Computed values

compound & symmetry & functional & remark & result \\
\hline
RuAuZnSn & F-43m & r2SCAN meta-GGA & - & unit cell volume 260.9 Å³; number of atoms in the cell 16; volume per atom 16.30 Å³ \\
ordered Ga0.5Al0.5P & P-4m2, no. 115 & GFN1-xTB (tight binding) & - & volume of the unit cell (4 atoms) 87.69 Å³; volume per atom 21.92 Å³ \\
MgTi & P-6m2 & MACE-MPA-0 (machine-learned potential) & - & unit cell volume 116.8 Å³; number of atoms in the cell 6 \\
Sc5S2 & C2/c & r2SCAN meta-GGA & - & unit cell volume (28 atoms) 567.6 Å³ \\
AlPOSe3 & P1 & r2SCAN meta-GGA & - & cell volume V (Z = 1) 145.8 Å³ \\
GaN4Sc3 & Pmm2, no. 25 & MACE-MPA-0 (machine-learned potential) & - & unit cell volume 103.2 Å³; number of formula units Z 1 \\
CGe4Si & Cm, no. 8 & PET-OMat-S (machine-learned potential) & - & unit cell volume 468.7 Å³; number of atoms in the cell 24 \\
Sb6O13 & Imm2 & r2SCAN meta-GGA & - & cell volume 547.6 Å³; number of formula units Z 2 \\
GePt2Y & Pnma, no. 62 & r2SCAN meta-GGA & - & cell volume (Z = 4) 291.5 Å³ \\
FOSb & P21/m, no. 11 & r2SCAN+rVV10 & - & volume of the unit cell 104.0 Å³; number of atoms in the cell 6 \\
S8Ta2VZr & P2/m, no. 10 & r2SCAN+D3(BJ) & - & cell volume V (12 atoms) 239.6 Å³ \\
Ba4Bi3SbSr4Te2 & C2, no. 5 & r2SCAN+rVV10 & - & unit cell volume 1088 Å³; number of atoms in the cell 28 \\
cinnabar-type CdTe & - & DFT-LDA & - & volume of the conventional unit cell (6 atoms) 176.6 Å³ \\
GaInO3 & R32, no. 155 & MACE-MPA-0+D3(BJ) (machine-learned potential) & - & unit-cell volume (hexagonal axes, Z = 6) 340.6 Å³ \\
Ba3Au2Zn2P4 & P-3m1 & r2SCAN meta-GGA & - & cell volume V 267.5 Å³; number of formula units Z 1 \\
PbSSc6Sn & P3m1, no. 156 & MACE-MPA-0 (machine-learned potential) & - & cell volume (Z = 1) 203.6 Å³; volume per atom 22.63 Å³ \\
BaCuF4 & I4/mcm, no. 140 & r2SCAN meta-GGA & - & volume of the unit cell (Z = 4) 392.6 Å³ \\
Sr3Zn2 & P4/mbm, no. 127 & r2SCAN meta-GGA & - & volume of the conventional unit cell (10 atoms) 350.9 Å³ \\
cubic CaO3Ru & Pm-3m, no. 221 & DFT (PBEsol) & doubtful & unit cell volume (5 atoms) 57.65 Å³ \\
C2NbTi5 & Pm, no. 6 & DFT (PBEsol) & - & cell volume V 114.5 Å³; number of atoms in the cell 8 \\
A15 SnV3 & Pm-3n, no. 223 & DFT (PBEsol) & - & cell volume V (Z = 2) 117.6 Å³ \\
GaOSc3 & P63/mmc, no. 194 & DFT (PBEsol) & - & cell volume (Z = 2) 161.5 Å³ \\
Au3NbTe4 & P2 & r2SCAN+rVV10 & - & unit cell volume (Z = 1) 245.7 Å³ \\
InNi4Sb & Cmcm, no. 63 & r2SCAN meta-GGA & - & volume of the unit cell (24 atoms) 337.2 Å³; volume per atom 14.05 Å³ \\
C14H12N2S4 & P-1, no. 2 & r2SCAN+D3(BJ) & - & cell volume V 348.2 Å³; number of formula units Z 1 \\
AlIn3P4 & R-3m, no. 166 & r2SCAN meta-GGA & - & unit cell volume (hexagonal axes) 469.5 Å³; number of formula units Z 3 \\
Lu2NP & P4/mmm, no. 123 & DFT (PBE) & - & unit cell volume (4 atoms) 70.08 Å³ \\
theta-Al2O3 & C2/m, no. 12 & rigid-ion Morse (force field) & - & volume of the conventional unit cell (Z = 4) 178.7 Å³ \\
ZrGaSn & Cmcm & r2SCAN meta-GGA & - & cell volume 247.7 Å³; number of formula units Z 4; volume per atom 20.64 Å³ \\
CdCoO2 & Pmc21, no. 26 & DFT (PBEsol) & - & unit cell volume (Z = 2) 108.4 Å³; volume per atom 13.56 Å³ \\
Cu2HgS4Si & I-42m, no. 121 & r2SCAN+rVV10 & - & unit cell volume (Z = 2) 303.2 Å³; volume per atom 18.95 Å³ \\
BiCaPd & Pnma, no. 62 & r2SCAN meta-GGA & - & volume of the unit cell 290.0 Å³; number of formula units Z 4; volume per atom 24.17 Å³ \\